Simulation summary

MoPd<sub>7</sub> (P-6m2, No. 187) / HSE06 / volume of the conventional unit cell (8 atoms) 118.4 Å³ / volume per atom 14.80 Å³
Re<sub>2</sub>Se<sub>3</sub>Te (P3m1, No. 156) / PBE+D3(BJ) / volume of the conventional unit cell (6 atoms) 122.6 Å³ / volume per atom 20.43 Å³
rhombohedral LaGaO3 (R-3c) / PBEsol / volume of the unit cell (hexagonal axes) 351.1 Å³ / number of atoms in the cell 30
Sc<sub>2</sub>Co<sub>3</sub>Ga<sub>5</sub> (Ibam, No. 72) / r2SCAN / unit cell volume 597.6 Å³ / number of atoms in the cell 40